SevenNet-l3i5 (machine-learned potential) predicts that CoIr2PdSi4 [#6] has a unit cell volume (8 atoms) of 112.2 Å³ and a volume per atom of 14.02 Å³.
SevenNet-l3i5 (machine-learned potential) predicts that half-Heusler DyPtBi has a unit cell volume (Z = 4) of 306.5 Å³ and a volume per atom of 25.54 Å³.
PBEsol predicts that Sc3Al2N5 [#71] has a unit cell volume (20 atoms) of 201.2 Å³.
LDA predicts that Cr2Br5 [C2/c] has a unit cell volume of 693.5 Å³ and a number of atoms in the cell of 28.
rVV10 predicts that YbOCl [#166] has a unit cell volume (hexagonal axes, 18 atoms) of 337.4 Å³.
SevenNet-0 (machine-learned potential) gives LiNbS2 [#187] a unit cell volume of 256.6 Å³ and a number of atoms in the cell of 16.
LDA predicts that PbTi3 [P63/mmc] has a unit cell volume (Z = 2) of 138.9 Å³ and a volume per atom of 17.36 Å³.
r²SCAN gives InAgO [#123] a unit cell volume (Z = 1) of 52.34 Å³.
r²SCAN predicts that Cr5C2Se [#65] has a unit cell volume of 208.8 Å³, a number of formula units Z of 2 and a volume per atom of 13.05 Å³.
r²SCAN+rVV10 predicts that RbCuSe [#194] has a unit cell volume (Z = 2) of 153.0 Å³.
SevenNet-l3i5+D3(BJ) (machine-learned potential) predicts that LuGeNO2 [Imma] has a unit cell volume (Z = 4) of 211.7 Å³.
r²SCAN+rVV10 gives NaHgBi [F-43m] a unit cell volume of 353.0 Å³ and a number of formula units Z of 4.
PET-OMATPES (a learned potential that was trained on r²SCAN), at its own relaxed structure and not DFT's predicts that InBr [#63] has a unit cell volume (8 atoms) of 262.6 Å³.
PBEsol gives Ga2AsSb [#156] a unit cell volume of 102.4 Å³ and a number of formula units Z of 1.
r²SCAN+rVV10 predicts that SrMgBi2 [#139] has a unit cell volume of 505.3 Å³, a number of atoms in the cell of 16 and a volume per atom of 31.58 Å³.
rVV10 gives SnBiTe3 [#148] a unit cell volume (hexagonal axes) of 1103 Å³ and a number of atoms in the cell of 30.